{"compound": "rhombohedral BiAlO3(11-20) on top of zinc-blende AlSb(110)", "method": "r2SCAN+rVV10 with HSE06 band edges", "valence offset (film less substrate) [eV]": -2.95}